First-principles data

[DFT-PBEsol] Ag₂AlF₅ in Immm: volume = 12.8 Å³/atom
[r2SCAN+U] Na₂Ti₃Cl₈ in C2/m: elastic constant (C44) = 6.8 GPa, elastic constant (C55) = 6.6 GPa, elastic constant (C66) = 12.2 GPa, elastic constant (C15) = 1.8 GPa, elastic constant (C25) = -2.0 GPa, elastic constant (C35) = 0.1 GPa
[r2SCAN + spin-orbit coupling] AgVF₆ in C2/m, hole carriers (remark: The undoped crystal's own electrons and holes change the coefficient by 10 μV/K or more up to 10¹⁹ per cm³ at 900 K, and the second set's often at heavier doping and lower temperature too. Those values hang on the gap, and on giving electrons and holes the same relaxation time. r2SCAN usually makes a gap too narrow. HSE06 gives these bands a gap of 2.10 eV): Seebeck coefficient at 300 K (doping 1e+18 per cm³) = 694 μV/K, Seebeck coefficient at 300 K (doping 1e+19 per cm³) = 496 μV/K, Seebeck coefficient at 300 K (doping 1e+20 per cm³) = 302 μV/K, Seebeck coefficient at 300 K (doping 1e+21 per cm³) = 136 μV/K
[DFT-r2SCAN] NaSc₂SnO₂ in P-3m1, (0001)-oriented surface: surface energy = 0.26 J/m2
[DFT-HSE06] Sr₄ZnIn in P4/mmm, uniaxial [001] strain of +1.2%: lowest optical phonon at the zone centre (negative if imaginary) = 33.35 cm⁻¹
[r2SCAN+rVV10] OsBr₃Cl in Cc, 189Os Mössbauer spectrum: isomer shift against a source of ¹⁸⁹Ir (Os) = 0.95 mm/s
[DFT-r2SCAN] ErCuSb₂ in P4/nmm: nearest neighbours (Cu–Sb) = 2.65 Å, nearest neighbours (Sb–Sb) = 3.00 Å, nearest neighbours (Er–Sb) = 3.13 Å
[DFT-HSE06] TlThCl₅ in Immm: theoretical band gap = 4.69 eV